Formula & Symmetry & Case & Theory & Result \\
\hline
HgCdZn6Se8 & P-42m & - & DFT (PBEsol) & frequency of the lowest Γ-point optical mode (negative values denote imaginary frequencies) 35.93 1/cm \\
Tl2MnBr5 & Cm & - & r²SCAN+U+rVV10 & absolute value of the spin moment μ$_{S}$ at the Mn site (SOC included) 3.98 μ_B; spin contribution to the total magnetic moment with SOC 4.01 μB per formula unit \\
Zr5S6Te4 & P3m1 & - & r²SCAN+D3(BJ) & cell volume per atom 25.9 Å³/atom \\
Pb2SiGe3 & Cm & on the lattice of Sn2SiGe3 & DFT (PBEsol) & frequency of the lowest Γ-point optical mode (negative values denote imaginary frequencies) 30.65 1/cm \\
tetragonal Zn$_{2}$K$_{3}$F$_{7}$ & I4/mmm & - & r2SCAN meta-GGA & phonon cutoff frequency 524 1/cm; zone-center wavenumber ν$_{LO}$ of the highest longitudinal mode 484 1/cm; arithmetic mean of the phonon frequencies 208 1/cm; Debye temperature Θ$_{D}$ based on the mean phonon frequency ⟨ω⟩ 399 K; largest phonon band gap 0 1/cm; zero-point vibrational energy (ZPVE) 38.7 meV/atom \\
tetragonal Pt$_{9}$TiMg$_{2}$ & P4/mmm & - & r2SCAN meta-GGA & N(E$_{F}$) 0.76 per eV per atom \\
costibite (cobalt sulfoantimonide) & - & - & r²SCAN+rVV10 & elongation of the Wulff polyhedron 1.29; Wulff shape flatness 1.13; surface area fraction of the dominant form on the equilibrium crystal shape 52 %; area-averaged γ of the equilibrium crystal shape (ECS) 1.202 J/m2; formation energy of a 5 nm nanoparticle -0.225 eV/atom; equilibrium morphology sphericity 0.91 \\
monoclinic CaYbCN$_{2}$I$_{2}$ & Cm & - & r²SCAN+rVV10 & effective mass of conduction electrons along a direction inclined 2° to the reciprocal lattice vector a* 0.40 mₑ; electron mass parallel to the b-axis 1.4 mₑ; electron effective mass in a direction tilted 2 degrees from the c axis 2.1 mₑ \\
hexagonal BeZr$_{3}$B$_{5}$ & P-62m & - & DFT (PBEsol) & room-temperature resistivity 8.4 μΩ·cm \\
monoclinic NpTlRbTe$_{3}$ & P2$_{1}$/m & - & r²SCAN+rVV10 & absolute value of the spin moment μ$_{S}$ at the Np site (SOC included) 3.36 μ_B \\
NaPbIn2I6 & R3 & - & r²SCAN+rVV10 & ΔE$_{f}$ -0.72 eV/atom \\
tetragonal In$_{2}$Rh$_{5}$Zr & I4/mmm & - & r2SCAN meta-GGA & imaginary part of the interband dielectric function at 0.5 eV 66; imaginary part of the interband dielectric function at 0.75 eV 61; imaginary part of the interband dielectric function at 1 eV 62; imaginary part of the interband dielectric function at 1.25 eV 45; imaginary part of the interband dielectric function at 1.5 eV 40; imaginary part of the interband dielectric function at 2 eV 31 \\
Y2Mg3 & P4/mmm & - & r2SCAN meta-GGA & shortest Mg–Mg distance 3.14 angstrom; NN Y–Mg separation 3.27 angstrom \\
TlBiSeS & R3m & - & r²SCAN+rVV10 & total DOS at the Fermi energy calculated with SOC 0.00 per eV per atom \\
monoclinic FeAg$_{2}$F$_{6}$ & C2/m & - & r2SCAN meta-GGA & total magnetic moment per atom 0.44 μ_B/atom \\
orthorhombic RhFe$_{2}$Cr & Pmm2 & - & r2SCAN meta-GGA & bulk resistivity times mean free path along the axis where the product is largest 15.8 ×10⁻¹⁶ Ω m²; spin polarization of the current 4 % \\
trigonal Lu$_{3}$GeS$_{2}$ & P-3m1 & - & DFT (PBEsol) & (ρλ)_ab 17.78 10⁻¹⁶ Ω m²; ρ$_{0}$ × λ (∥ c) 25.92 10⁻¹⁶ Ω m²; Poisson's ratio from the Hill-averaged bulk and shear moduli 0.240; longitudinal sound velocity v$_{l}$ (polycrystalline) 4.191 km/s; polycrystalline shear wave velocity 2.452 km/s; Debye temperature derived from elastic moduli 297.3 K \\
(010)-oriented orthorhombic ZnCaSrAsP surface & Cmc2$_{1}$ & outermost layer Sr, subsurface As, from the bulk band edges & HSE06 hybrid DFT & CBM depth below vacuum 1.61 eV \\
tetragonal Sn$_{3}$AuP$_{2}$ & I4/mmm & - & r2SCAN meta-GGA & cell volume per atom 21.9 Å³/atom \\
monoclinic ScNaAs$_{2}$O$_{7}$ & C2 & - & r2SCAN meta-GGA & vibrational free energy F$_{vib}$ at T = 50 K 73 meV/atom; vibrational free energy F$_{vib}$ at T = 100 K 71 meV/atom; vibrational free energy F$_{vib}$ at T = 200 K 61 meV/atom; vibrational free energy F$_{vib}$ at T = 298 K 44 meV/atom; vibrational free energy F$_{vib}$ at T = 600 K -44 meV/atom; vibrational free energy F$_{vib}$ at T = 1000 K -214 meV/atom \\
monoclinic Ag$_{2}$SiTe$_{3}$ & Cm & sheared by +2.25% between the [100] and [010] axes & DFT-LDA & computed band gap 0.00 eV \\
triclinic Cu$_{11}$Ba$_{6}$F$_{34}$ & P-1 & - & r2SCAN meta-GGA & modulus of rigidity 26.3 GPa; modulus of elasticity 68.7 GPa; Poisson's ratio σ 0.31; density 5.21 g/cm^3; bulk modulus B 57.5 GPa; elastic anisotropy index Aᵁ 0.34 \\
(010)-oriented orthorhombic barium trisulfide surface & Aea2 & film thickness 8.6 Å & HSE06 hybrid DFT & specific surface energy 0.22 J/m2 \\
rhombohedral Al$_{7}$GaO$_{12}$ & R-3 & - & r2SCAN meta-GGA & mean coefficient of linear thermal expansion at 1000 K 8.5 ×10⁻⁶ K⁻¹; mean coefficient of linear thermal expansion at 1300 K 8.6 ×10⁻⁶ K⁻¹ \\